DFT results

r²SCAN predicts that Y6Pt2Al (Immm, orthorhombic) has a DOS(EF) (with SOC) of 0.70 per eV per atom and an E_coh (SOC) of 5.02 eV atom⁻¹. r²SCAN predicts that SrZnSn (P63/mmc, hexagonal) has a DOS(EF) (with SOC) of 0.14 per eV per atom. r²SCAN gives Sr2MgPtO6 (R-3, rhombohedral) a DOS(EF) (with SOC) of 0.39 per eV per atom. r²SCAN predicts that Sc3Ir2Sn (P4/mmm) has a DOS(EF) (with SOC) of 0.32 per eV per atom. r²SCAN gives MoRh6Ir2 (C2/m) a DOS(EF) (with SOC) of 0.91 per eV per atom. r²SCAN predicts that MgCuAgAu (F-43m, cubic) has a DOS(EF) (with SOC) of 0.29 per eV per atom. r2SCAN+rVV10 predicts that La6Ir2AuTe3 (C2/m, monoclinic) has a DOS(EF) (with SOC) of 0.72 per eV per atom. r²SCAN gives Ba3GaSn3 (C2/m, monoclinic) a DOS(EF) (with SOC) of 0.31 per eV per atom. r2SCAN+rVV10 predicts that antifluorite K2IrCl6 has a DOS(EF) (with SOC) of 0.38 per eV per atom and an E_coh (SOC) of 3.32 eV atom⁻¹. r²SCAN predicts that Pd5PtAs (P4/mmm) has a DOS(EF) (with SOC) of 0.63 per eV per atom. r²SCAN predicts that BiFeSe (Pbca, orthorhombic) has a DOS(EF) (with SOC) of 0.44 per eV per atom. r²SCAN predicts that Y4CTe2Se (P2/m) has a DOS(EF) (with SOC) of 0.34 per eV per atom. r²SCAN gives Ta2SnB (P63/mmc) a DOS(EF) (with SOC) of 0.55 per eV per atom. r²SCAN predicts that Sc2Ir2Ga3 (C2/m) has a DOS(EF) (with SOC) of 0.44 per eV per atom. r²SCAN gives Pt2CuGe (P4/mmm, tetragonal) a DOS(EF) (with SOC) of 0.33 per eV per atom. r²SCAN gives HfNbSi (P4/nmm, tetragonal) a DOS(EF) (with SOC) of 0.40 per eV per atom and an E_coh (SOC) of 6.41 eV atom⁻¹.